When Li$_3$NaSe$_2$ (#115) is calculated with LDA, the unit cell volume is 113.9 Å³ and the number of formula units Z is 1.

We ran MACE-MPA-0 (machine-learned potential) on AlLuNiRe (#216) and found that its volume of the conventional unit cell is 250.5 Å³ and its number of atoms in the cell is 16.

When AlNi$_2$Ta (#123) is calculated with AM05, the unit cell volume (Z = 1) is 50.83 Å³.

When InPd$_3$Sr$_3$ (#63) is calculated with r2SCAN, the volume of the unit cell is 740.9 Å³ and the number of formula units Z is 4.

We ran SevenNet-l3i5 (machine-learned potential) on MgCuF4 (P21/c) and found that its unit cell volume (Z = 2) is 139.7 Å³.

We ran r2SCAN on I$_2$O$_8$RbV (#2) and found that its conventional cell volume is 394.1 Å³ and its number of formula units Z is 2.

We ran PBEsol on IrCo (R-3m) and found that its cell volume (hexagonal axes) is 74.65 Å³ and its number of atoms in the cell is 6.

When Cu$_4$Ge$_2$S$_3$Se$_5$Zn$_2$ (#1) is calculated with PET-OMat-S (machine-learned potential), the volume of the unit cell (16 atoms) is 338.3 Å³ and the volume per atom is 21.15 Å³.

When Ga$_5$Pd (#140) is calculated with r2SCAN+rVV10, the cell volume is 404.6 Å³, the number of formula units Z is 4 and the volume per atom is 16.86 Å³.

We ran PET-OMAD-S (machine-learned potential) on HgS$_2$Te$_2$Zn$_3$ (#156) and found that its unit-cell volume (8 atoms) is 198.7 Å³.

We ran r2SCAN on NbSbZr$_2$ (#123) and found that its unit cell volume is 84.50 Å³ and its number of atoms in the cell is 4.

When CdMnTe$_2$ (#164) is calculated with MACE-MPA-0 (machine-learned potential), the cell volume is 108.5 Å³, the number of formula units Z is 1 and the volume per atom is 27.12 Å³.

When In$_2$SSe (#164) is calculated with LDA, the volume of the unit cell is 214.0 Å³ and the number of formula units Z is 2.

We ran PBEsol on AgCl$_6$CsSn (#149) and found that its unit cell volume (9 atoms) is 300.8 Å³ and its volume per atom is 33.42 Å³.

When BiHfZr (#139) is calculated with r2SCAN, the unit cell volume (12 atoms) is 283.2 Å³ and the volume per atom is 23.60 Å³.

We ran r2SCAN on TiRuAs (Ima2) and found that its volume of the unit cell is 533.5 Å³ and its number of atoms in the cell is 36.